crystal  space group  case  theory  remark  result
monoclinic Al6P5Sb  C2  P_Al^{0} center (site 2 of 3), 36-atom cell, from the pure elements  HSE06  doubtful: it includes the strain energy of another functional's geometry  defect formation energy 3.09 eV
rhombohedral GaAlO2  R-3m  -  r2SCAN  -  minimum Al–O interatomic distance 1.89 Å; minimum Ga–O interatomic distance 2.05 Å
Sn5Pb2Si3  Imm2  -  HSE06  -  DOS within ~0.2 eV of EF 0.099 states/eV per atom
monoclinic yttrium(III) telluride (Y2Te3)  C2/m  -  r2SCAN+rVV10  -  second-order elastic constant C11 72.5 GPa; second-order elastic constant C12 17.5 GPa; second-order elastic constant C13 22.7 GPa; second-order elastic constant C22 72.3 GPa; second-order elastic constant C23 22.6 GPa; second-order elastic constant C33 60.2 GPa
Y5Ru4Ag  P4/mmm  -  r2SCAN  -  N(EF) 0.47 per eV per atom
β-silver gallium oxide  -  -  r2SCAN shifted to the HSE06 gap  -  computed E_onset − Eg 0.11 eV; threshold energy for direct absorption of 10 per micrometer 3.75 eV; direct contribution to the absorption coefficient at 589 nm 2.8 per μm; limiting efficiency of a 0.5-micrometre-thick solar cell based on the direct absorption spectrum 21.7 %
cubic Pt7Ni  Fm-3m  -  r2SCAN  -  atomic volume 14.9 Å³/atom
cubic Zr3Zn2O  P4_132  (310) slab  r2SCAN  -  work function 3.68 eV
rhombohedral Ni4Zn  R-3m  V_Ni^{0} center (next to 12 Ni), 35-atom cell, Ni-rich  r2SCAN  doubtful  defect formation energy 1.63 eV
Al3FeC3  R-3m  random alloy  r2SCAN  -  atomic volume 11.4 Å³/atom
cubic Rh6In2N  Fm-3m  -  r2SCAN  -  electric field gradient Vzz at Rh 3.33 ×10²¹ V/m²; asymmetry parameter η of the Rh EFG tensor 0.00; electric field gradient Vzz at In 0.00 ×10²¹ V/m²; electric field gradient Vzz at N 0.00 ×10²¹ V/m²
hexagonal PtZn5  P-62m  -  r2SCAN  -  N(EF) 0.24 per eV per atom